Computed values

* Pt (space group Fm-3m): MACE-MPA-0 (machine-learned potential) volume of the conventional unit cell 62.88 Å³, number of atoms in the cell 4
* double perovskite Ba₂MgUO₆: PBEsol cell volume 580.9 Å³, number of formula units Z 4
* orthorhombic Ce₂UO₆ (space group Immm): r²SCAN+U unit cell volume (Z = 2) 244.3 Å³, volume per atom 13.57 Å³
* tetragonal Sr₃Fe₂O₇ (space group I4/mmm): r²SCAN conventional cell volume 294.5 Å³, number of formula units Z 2
* La2PtH4 (space group I4/mmm): r²SCAN unit cell volume 197.7 Å³, number of atoms in the cell 14
* cubic lithium potassium sulfate (space group F4̄3m): r²SCAN volume of the unit cell 442.1 Å³, number of formula units Z 4
* rhombohedral KVCl₆ (space group R3̄): LDA conventional cell volume (hexagonal axes) 524.9 Å³, number of atoms in the cell 24
* CaIn2Sb (space group P4/mmm): LAK unit-cell volume (4 atoms) 115.1 Å³, volume per atom 28.77 Å³
* monoclinic BiSbS₃ (space group C2/m): PBE+D3(BJ) cell volume V (Z = 4) 480.9 Å³
* rock-salt GaN (space group Fm-3m): r²SCAN volume of the conventional unit cell (Z = 4) 75.37 Å³, volume per atom 9.422 Å³
* cubic FeRuSi₂ (space group Fm3̄m): r²SCAN unit-cell volume (Z = 4) 182.2 Å³
* tetragonal LiCu₃ (space group I4/mmm): PBEsol unit cell volume (Z = 2) 91.25 Å³